DFT results

| compound | symmetry | functional | remark | magnetic moment [μB per formula unit] |
|---|---|---|---|---|
| Cu<sub>3</sub>GaTi<sub>2</sub> | P2/m, no. 10 | optB86b-vdW | another spin order may be lower | 1.92 |